DFT results

formula  symmetry  functional  result
AgAuSe  Cc  r2SCAN+rVV10  electron effective mass m$_{e}$* along the b direction 0.19 m_0; c-axis electron effective mass 0.23 m_0; conduction-band effective mass along the bc-plane normal 0.42 m_0
lithium bismuth scandium sulfide (Li$_{4}$BiSc$_{3}$S$_{8}$)  No. 166  r2SCAN  effective mass of electrons in the (001) plane 0.74 m_0; c-axis electron effective mass 1.2 m_0